{"compound": "hexagonal elpasolite CrNaCs₂F₆ (112̄0) surface", "system": "terminated by 2 F, with Cs₂NaCrF₂ beneath", "method": "r2SCAN+U", "calculated band gap at the surface [eV]": 3.40}